r²SCAN+rVV10 gives Ag6TaNbTe8 (#115) a dE_g/dP of -20.4 meV/GPa, a calculated derivative of the band gap with respect to ln V of 0.46 eV and a B of 22.8 GPa. HSE06+BSE gives elpasolite Rb2KGaF6 (#225) a binding energy of the lowest zero-momentum exciton of 1.897 eV, an energy of the first bright exciton of 6.931 eV and a refractive index n at 589 nm with electron-hole interaction of 1.491. r²SCAN+rVV10 predicts that Rb4ScPu3S8 (#166) has a net magnetization of 0.94 μ_B/atom. r²SCAN gives Ag2BiSbSe4 (#74) an absolute value of the nuclear quadrupole coupling constant of antimony of 12.4 MHz and a highest nuclear quadrupole resonance frequency of antimony of 3.66 MHz. r²SCAN+rVV10 gives PdTe2 (Cmce) a spectral width of the indefinite-permittivity range of 0.00 eV and an average imaginary part of the interband relative permittivity (800–2500 nm) of 43. r²SCAN predicts that LaNiIrSnP (#129) has a 3p orbital population per P atom (occupied states) of 3.5 and a band center ε_3p − EF of occupied P states of -5.15 eV. r²SCAN with spin–orbit coupling gives SrCaAgSb (#216) a valence-band spin splitting of 12 meV, an α (VB spin splitting) of 0.99 eV Å and an energy separation of the spin-split conduction bands of 0.00 meV. r²SCAN predicts that Sc2Ni4Zn3 (Cmce) has a L* of 81, a CIELAB a* of 2, a CIELAB yellow-blue coordinate b* of 3 and a CIELAB chroma C* of 4. r²SCAN predicts that YRhSb (P-62m) has an average volume per atom of 21.0 Å^3/atom. r²SCAN gives MgIr2Si2 (#139) a net magnetization of 0.00 μ_B/atom. LDA gives In2Al3P5 (#119) a wavenumber of the lowest-lying optical phonon at the Brillouin zone centre (negative if imaginary) of 58.38 cm-1. r²SCAN+U gives MoSbO4 (Cc) a maximum local magnetic moment of 0.53 μ_B, a saturation magnetisation μ_0M_s of 0.14 T and a ferromagnetic stabilization energy relative to the lowest competing magnetic order of 2 meV per magnetic atom. GGA-PBEsol gives TaP (#189) an average volume per atom of 17.5 Å^3/atom. r²SCAN gives YScZn3 (C2/m) an avg. Bader charge (Y) of 1.54 e, an avg. Bader charge (Sc) of 1.41 e and an avg. Bader charge (Zn) of -0.98 e. r²SCAN gives NaLi2PO4 (#62) a static dielectric constant κ of 6.2. r²SCAN gives a Zn3Cd/HfO2 gate stack (remark: a learned potential made the glass; this method failed a lab check: effective work function on HfO₂) an effective work function of 3.777 eV. r²SCAN+rVV10 gives the ZrN(100) [Fm-3m]/ZrSi(111) [Cmcm] interface a work per unit area to separate the interface into two free surfaces of 2.14 J/m^2, a shortest nearest-neighbour distance across the interface of 2.41 Å and a work function difference (ZrN minus ZrSi) of -2.04 eV. r²SCAN+rVV10 gives Ag(C6H6N4)(PF6) (#2) an elastic constant C44 of 10.6 GPa, an elastic constant C55 of 8.4 GPa, an elastic constant C66 of 35.3 GPa, an elastic constant C14 of 5.3 GPa, an elastic constant C15 of 0.1 GPa and an elastic constant C16 of -36.4 GPa. r²SCAN with HSE06 band edges predicts that a Cr substitutional on Mg in Sr2MgH6 (#164) (in equilibrium with the phases into which the crystal would decompose) has a formation energy with the Fermi level at midgap of 0.32 eV. r²SCAN gives Y2Ni3Cu (#194) an elastic constant C11 of 184 GPa, an elastic constant C12 of 72.0 GPa, an elastic constant C13 of 90.3 GPa, an elastic constant C33 of 193 GPa and an elastic constant C44 of 36.8 GPa. r²SCAN+U+rVV10 gives Ti2SnO4 (#81) a formation energy per atom of -2.75 eV per atom. r²SCAN+rVV10 gives Au2SbAsTe2 (P1) an average volume per atom of 26.3 Å^3/atom. r²SCAN predicts that Ca10(PO4)6Te (P-3) has an electron eff. mass (ab plane) of 1.9 mₑ and an effective mass of electrons along the crystallographic c axis of 0.51 mₑ. PBEsol with spin–orbit coupling gives Hf2ZrN (#65) a plasma frequency along the a axis of 2.9 eV, a Drude plasma frequency along b of 3.5 eV and a c-axis plasma frequency of 4.2 eV. HSE06 gives BaLa2Ge2S8 (#9) a calculated band-gap energy of 3.41 eV. r²SCAN gives NaAs (P21/c) a frequency ω of the strongest infrared-active mode of 131 cm-1, an intensity of the strongest infrared line of 50.6 km/mol, a total IR intensity of 234 km/mol and a highest LO frequency of the IR-active modes of 233 cm-1. r²SCAN+rVV10 gives the Co2MnSi(110) [Fm-3m]/KTaO3(110) [Pm-3m] interface a shortest nearest-neighbour distance across the interface of 1.90 Å and an interfacial dipole shift of 0.771 eV. r²SCAN+U gives YCoO3 (Pnma) (at 600 K) a median free path of the heat carriers of 24 nm, a median heat-carrier speed of 3.8 km/s and a median phonon lifetime (heat-carrying modes) of 5.0 ps. r²SCAN predicts that LaPd8Al4 (#139) has a plasma energy ħω_p of 4.45 eV, a root-mean-square Fermi velocity of 5.27 ×10⁵ m/s, a ρ0λ product of 14.4 ×10⁻¹⁶ Ω m², a minimum plasma frequency of 4.39 eV, a plasma frequency along the direction where it is highest of 4.48 eV and a figure of merit ρλ along the optimal transport axis of 13.2 ×10⁻¹⁶ Ω m². r²SCAN+rVV10 gives C26H29HgNO3 (#1) an electron density-of-states effective mass of 2.1 mₑ, a CB effective density of states at 300 K of 7.4e+19 per cm³, an energy offset of the second conduction band from the first of 0.14 eV, an effective mass (holes) of 16 mₑ, a valence band DOS mass of 10 mₑ and a 300 K effective density of valence-band states NV of 8e+20 per cm³. r²SCAN predicts that a neutral Li-on-Ca antisite (8-fold site) in Li4Ca3Si2N6 (#12) (30-atom cell) (remark: doubtful: the moment doesn't fit the electron count, so bands are partly filled on this k-mesh) has a calculated widest DOS gap near the Fermi level EF of 3.062 eV and a calculated energy separation between the highest filled and lowest empty states of 0.000 eV. r²SCAN gives CoSnS (Pmn21) a Co 3d projected DOS at the Fermi level (states/eV per Co atom) of 0.74, a Sn 5s projected DOS at the Fermi level (states/eV per Sn atom) of 0.014, a Sn 5p projected DOS at the Fermi level (states/eV per Sn atom) of 0.21 and a S 3p projected DOS at the Fermi level (states/eV per S atom) of 0.20.